Formula & Space group & System & Theory & Remark & Result \\
\hline
monoclinic Cu2CdGeTeSe3 & Cm, no. 8 & - & r2SCAN+rVV10 & - & energy above the hull (EAH) 17 meV atom⁻¹; cohesive energy 3.37 eV/atom; mass density 5.84 g cm⁻³; formation energy E_f calculated with spin–orbit coupling (SOC) -0.337 eV/atom \\
tetragonal CaAg2Ge2 & I4/mmm, no. 139 & - & r2SCAN & - & elastic tensor component C11 121 GPa; elastic tensor component C12 35.3 GPa; elastic tensor component C13 57.6 GPa; elastic tensor component C33 131 GPa; elastic tensor component C44 34.5 GPa; elastic tensor component C66 23.5 GPa \\
triclinic RbSb2Se4 & P-1, no. 2 & - & r2SCAN+rVV10 shifted to the HSE06 gap & - & n(0) 3.10; ε_inf 9.62; refractive index at 589 nm 4.02; optical anisotropy Δn in the long-wavelength limit 0.483; birefringence (λ = 589 nm) 0.999; photon energy at which the direct absorption coefficient reaches 1 μm⁻¹ 1.99 eV \\
hexagonal DyCuSn & P63/mmc, no. 194 & holes in the valence band & r2SCAN with spin–orbit coupling & The undoped crystal's own electrons and holes change the coefficient by 10 μV/K or more up to 10²¹ per cm³ at 300 K, up to 10²¹ at 600 K and up to 10²¹ at 900 K, and the second set's often at heavier doping and lower temperature too. Those values, of which some even have their sign reversed, hang on the overlap, and on giving electrons and holes the same relaxation time. r2SCAN can close a real gap. In the DFT code and without spin-orbit coupling, HSE06 gives these bands no gap & absolute Seebeck coefficient S(T = 300 K) at doping level N = 1e+18 cm⁻³ -3 μV/K; absolute Seebeck coefficient S(T = 300 K) at doping level N = 1e+19 cm⁻³ -3 μV/K; absolute Seebeck coefficient S(T = 300 K) at doping level N = 1e+20 cm⁻³ -3 μV/K; absolute Seebeck coefficient S(T = 300 K) at doping level N = 1e+21 cm⁻³ -4 μV/K \\
monoclinic Sr2Ag2RuO6 & C2/m, no. 12 & - & r2SCAN & - & volume magnetization μ_0M 0.12 T; P(E_F) 98 % \\
beta-niobium oxynitride & - & CB electrons & r2SCAN with spin–orbit coupling & - & absolute Seebeck coefficient S(T = 300 K) at doping level N = 1e+18 cm⁻³ -534 μV/K; absolute Seebeck coefficient S(T = 300 K) at doping level N = 1e+19 cm⁻³ -339 μV/K; absolute Seebeck coefficient S(T = 300 K) at doping level N = 1e+20 cm⁻³ -172 μV/K; absolute Seebeck coefficient S(T = 300 K) at doping level N = 1e+21 cm⁻³ -106 μV/K \\
Y3ScIn & Cmcm & - & r2SCAN & - & electric field gradient (EFG) V_zz at scandium nuclei -1.94 ×10²¹ V/m²; quadrupole asymmetry parameter for scandium 0.06; magnitude of C_Q(Sc) 10.3 MHz; frequency of the uppermost Sc NQR line 2.21 MHz; electric field gradient (EFG) V_zz at indium nuclei 2.52 ×10²¹ V/m²; quadrupole asymmetry parameter for indium 0.46 \\
cubic Nb6NiRh & Pm-3, no. 200 & - & r2SCAN & - & perceptual lightness L* 85; CIELAB red-green coordinate a* -1; CIELAB b* (+ yellow, − blue) -1; metric chroma C*_ab 1 \\
rhombohedral NaTaO3 (sodium tantalate) & R-3c, no. 167 & element: O, temperature: 1200, vacancies: 2 & PET-MAD corrected by r2SCAN+U, by classical dynamics & - & log₁₀ of the oxygen self-diffusion coefficient (or its upper limit) from molecular dynamics with a DFT-corrected interatomic potential at 1200 K with 2% of O sites vacant -7.55 cm²/s; log₁₀ of the 1200 K O ionic conductivity σ (O vacancy fraction 2%, may be an upper limit) -1.97 log₁₀ of S/cm; Arrhenius activation energy of oxygen diffusivity with 2% of oxygen sites unoccupied from MD simulations using a DFT-corrected machine-learning potential 0.70 eV \\
tetragonal CuAgSn & P4/nmm, no. 129 & - & LDA & - & cell volume per atom 18.5 Å^3/atom \\
wurtzite-stannite Ag2HgSnSe4 & - & dilute C atom occupying a Se lattice site & r2SCAN+rVV10 & with a chemical potential of -0.19 eV for the replaced atom & dissolution energy from the elemental solute 4.11 eV \\
Zr2GeTe & P63/mmc & - & r2SCAN & - & mass density 7.00 g cm⁻³; formation energy with respect to competing phases -22 meV atom⁻¹; cohesive energy 5.40 eV/atom; density of states at the Fermi energy 0.29 per eV per atom \\